DFT results

Q: What does r²SCAN give for CdGeAsP (Cc)?
A: The density-of-states mass of conduction electrons is 0.062 m_e, the effective conduction band density of states (300 K) is 3.9e+17 per cm³, the energy separation to the next conduction band is 0.79 eV, the effective hole mass is 0.25 m_e, the hole density-of-states effective mass is 0.29 m_e and the effective DOS Nv (T = 300 K) is 4e+18 per cm³.

Q: What does r²SCAN, for the best-conducting or the mean polarisation give for Nb3 S10 W2 (P-3m1) (remark: above a zero of ε1 at 1.36 eV that is too damped to count)?
A: The energy ħω_pl of the lowest plasma resonance (highest-conductivity or mean polarisation) is 21.59 eV.

Task: estimate the r²SCAN result for Ba1 Ni2 Si1 (Pmmn).
Answer: volume per atom 19.8 Å3/atom

Task: estimate the r²SCAN+rVV10 result for Ca1 Mg2 Sb2 (P-3m1).
Answer: minimum magnesium–antimony bond distance d_min 2.84 Å and minimum calcium–antimony bond distance d_min 3.26 Å

Q: What does r²SCAN give for Au2 Cr1 Pd9 (P4/mmm)?
A: The net magnetic moment μ is 0.00 μB per atom.

Task: estimate the r²SCAN result for Ba1 Pd6 Sb4 (P-6m2).
Answer: C11 148 GPa, C12 97.6 GPa, C13 82.1 GPa, C33 158 GPa and C44 34.2 GPa

Task: estimate the r²SCAN result for Cu3 Mo2 O10 (P2_1/c).
Answer: bulk modulus divided by modulus of rigidity 1.39, longitudinal sound velocity vL 4.03 km s⁻¹, vt 2.45 km s⁻¹, mean sound velocity vm 2.70 km s⁻¹, Debye temperature (ΘD) 336 K and κ_min 0.86 W/mK

Q: What does r²SCAN+rVV10 with HSE06 band edges give for Cd-site Li (Li_Cd) in Cd1 Cu2 S2 Sn1 Te2 (Fmm2) (in the growth that favours it most)?
A: The formation energy E_f of the defect with charge 0 for a Fermi level at the top of the valence band is 0.42 eV and the formation energy E_f of the defect with charge -1 for a Fermi level at the top of the valence band is 0.45 eV.